First-principles data

r2SCAN gives ZrPt2Au (space group I-4m2) an unscreened Drude plasma frequency ħω_p of 4.50 eV, a minimum Drude plasma frequency over polarization directions of 4.27 eV, a lowest-energy plasmon of 12.68 eV, an interband transition threshold of 0.54 eV, an αs (opaque sample) of 51 % and a light transmittance τv of a 10 nm layer of 17 %. r2SCAN predicts that LiPd2Al4 (space group R-3m) has an unscreened Drude plasma frequency ħω_p of 7.76 eV, a minimum Drude plasma frequency over polarization directions of 7.49 eV, a lowest-energy plasmon of 2.39 eV, a width of the transparent region above the plasmon frequency of 0.00 eV, a localized surface plasmon resonance quality factor −ε1/ε2 at 633 nm of 3.5 and an αs (opaque sample) of 25 %.